DFT results

Within r2SCAN with HSE06 band edges, Li on Zn's site in Sr2ZnO3 (Pnma) (in the growth that favours it most) is found to have an energy of defect formation with the Fermi level at the gap centre of -0.21 eV. Within r2SCAN with HSE06 band edges, the point defect Mo_Sm in beta-Mo2O8RbSm (defect formation energy minimized over growth conditions) is found to have an energy of defect formation with the Fermi level at the gap centre of 0.83 eV. The point defect Va_Cu in wurtzite-stannite CdCu2Se4Si (defect formation energy minimized over growth conditions) was studied in r2SCAN with HSE06 band edges, where its energy of defect formation with the Fermi level at the gap centre equals 0.01 eV. The point defect Sn_Bi in Bi2O5Sr2 (P2_1/m, no. 11) (Wyckoff position 2e (0.62, 0.25, 0.04), at the chemical potential limit most favorable to the defect) was studied in r2SCAN with HSE06 band edges, where its energy of defect formation with the Fermi level at the gap centre equals 1.17 eV. Within r2SCAN with HSE06 band edges, the point defect Cr_Al in 2H-AlN (defect formation energy minimized over growth conditions) is found to have an energy of defect formation with the Fermi level at the gap centre of 1.72 eV. The point defect C_O in O11Se2V2 (C2/c, no. 15) (Wyckoff site 8f, x = 0.24, y = 0.15, z = 0.28, chemical potentials fixed by the decomposition phases) was studied in r2SCAN with HSE06 band edges (remark: further charges may be stable), where its energy of defect formation with the Fermi level at the gap centre equals 2.67 eV. Cl on O's site in α-ZnP2O6 (C2/c) (site 8f at 0.15 0.26 0.19, in the growth that favours it most) was studied in r2SCAN with HSE06 band edges, where its energy of defect formation with the Fermi level at the gap centre equals 1.63 eV. Within r2SCAN with HSE06 band edges, the point defect Mg_Y in O12SeY6 (R-3, no. 148) (in equilibrium with the competing phases the host would decompose into) (remark: further charges may be stable) is found to have an energy of defect formation with the Fermi level at the gap centre of 1.00 eV. O on S's site in InSbS (C2/m) (in the growth that favours it most) was studied in r2SCAN+rVV10 with HSE06 band edges, where its energy of defect formation with the Fermi level at the gap centre equals 0.78 eV. The point defect Mo_i in rhombohedral MoS2 (defect formation energy minimized over growth conditions) was studied in r2SCAN+rVV10 with HSE06 band edges (remark: further charges may be stable), where its energy of defect formation with the Fermi level at the gap centre equals 2.90 eV. Within r2SCAN with HSE06 band edges, the point defect Zn_i in beta-N4Si3 (P6_3/m, no. 176) (defect formation energy minimized over growth conditions) is found to have an energy of defect formation with the Fermi level at the gap centre of 4.07 eV. Within r2SCAN+rVV10 with HSE06 band edges, the point defect Mg_Li in AsKLi2Se4 (I-42m, no. 121) (defect formation energy minimized over growth conditions) (remark: further charges may be stable) is found to have an energy of defect formation with the Fermi level at the gap centre of 0.45 eV. Within r2SCAN with HSE06 band edges, the point defect Cu_Sr in CuFSrTe (P4/nmm, no. 129) (defect formation energy minimized over growth conditions) (remark: further charges may be stable) is found to have an energy of defect formation with the Fermi level at the gap centre of 0.28 eV. Within r2SCAN with HSE06 band edges, Cl on S's site in Ag10Si3S11 (P-1) (site 2i at 0.47 0.5 0.16, in the growth that favours it most) is found to have an energy of defect formation with the Fermi level at the gap centre of 0.89 eV. N vacancy in MgSnN2 (I-42d) (in equilibrium with the phases into which the crystal would decompose) was studied in r2SCAN with HSE06 band edges, where its energy of defect formation with the Fermi level at the gap centre equals 0.73 eV. The point defect Br_Se in CuFSeSr (P4/nmm, no. 129) (defect formation energy minimized over growth conditions) was studied in r2SCAN with HSE06 band edges, where its energy of defect formation with the Fermi level at the gap centre equals 1.70 eV. The point defect Al_Ge in gamma-GeSe4Sr2 (defect formation energy minimized over growth conditions) was studied in r2SCAN+rVV10 with HSE06 band edges, where its energy of defect formation with the Fermi level at the gap centre equals 0.48 eV. Within r2SCAN+rVV10 with HSE06 band edges, interstitial H in HgCdTe2 (P3m1) (in the growth that favours it most) is found to have an energy of defect formation with the Fermi level at the gap centre of 1.38 eV. Within r2SCAN with HSE06 band edges, the point defect N_S in Ag2B2S3Se (C2, no. 5) (2b site (0, 0.3, 0.5), under growth conditions most favorable to the defect) is found to have an energy of defect formation with the Fermi level at the gap centre of 1.83 eV. Within r2SCAN with HSE06 band edges, the point defect Na_i in β-Ga2O3 (defect formation energy minimized over growth conditions) is found to have an energy of defect formation with the Fermi level at the gap centre of 1.57 eV. Within r2SCAN with HSE06 band edges, the point defect Sr_Ag in AgGaS4Si (I-4, no. 82) (defect formation energy minimized over growth conditions) (remark: further charges may be stable) is found to have an energy of defect formation with the Fermi level at the gap centre of 1.62 eV. Within r2SCAN with HSE06 band edges, the point defect Si_N in C2CaN2S2 (C2/c, no. 15) (in equilibrium with the competing phases the host would decompose into) is found to have an energy of defect formation with the Fermi level at the gap centre of 7.52 eV. F on O's site in tetragonal SrSnO3 (I4/mcm) (site 4a at 0 0 0.25, in the growth that favours it most) was studied in r2SCAN with HSE06 band edges, where its energy of defect formation with the Fermi level at the gap centre equals -0.40 eV. Within r2SCAN+rVV10 with HSE06 band edges, C on Sb's site in InGa2Sb3 (Cc) (site 4a at 0.37 0.41 0.11, in the growth that favours it most) is found to have an energy of defect formation with the Fermi level at the gap centre of 2.10 eV. Within r2SCAN+rVV10 with HSE06 band edges, Sb vacancy in GaAlSb2 (R3m) (site 3a at 0 0 0.63, in the growth that favours it most) is found to have an energy of defect formation with the Fermi level at the gap centre of 2.95 eV. The point defect N_Sn in CN2OSn2 (Pccn, no. 56) (in equilibrium with the competing phases the host would decompose into) was studied in r2SCAN with HSE06 band edges, where its energy of defect formation with the Fermi level at the gap centre equals 2.19 eV. Within r2SCAN with HSE06 band edges, vanadium on the Ga site in Ga2GeNa2O6 (C2/m, no. 12) (defect formation energy minimized over growth conditions) is found to have an energy of defect formation with the Fermi level at the gap centre of 0.35 eV. The point defect F_O in GaGeO3 (P-31m, no. 162) (defect formation energy minimized over growth conditions) was studied in r2SCAN with HSE06 band edges, where its energy of defect formation with the Fermi level at the gap centre equals 0.46 eV. Within r2SCAN+rVV10 with HSE06 band edges, interstitial H in As2SeS2 (P21/c) (in the growth that favours it most) is found to have an energy of defect formation with the Fermi level at the gap centre of 0.98 eV. The point defect Sb_Cd in CdClS2Sb (Pnma, no. 62) (defect formation energy minimized over growth conditions) was studied in r2SCAN with HSE06 band edges (remark: further charges may be stable), where its energy of defect formation with the Fermi level at the gap centre equals 0.19 eV. Within r2SCAN with HSE06 band edges, the point defect Sr_i in delta-O3SiSr (defect formation energy minimized over growth conditions) (remark: further charges may be stable) is found to have an energy of defect formation with the Fermi level at the gap centre of 1.59 eV. Within r2SCAN+rVV10 with HSE06 band edges, the point defect Ta_Hf in HfS2 (R-3m, no. 166) (defect formation energy minimized over growth conditions) (remark: further charges may be stable) is found to have an energy of defect formation with the Fermi level at the gap centre of 0.11 eV.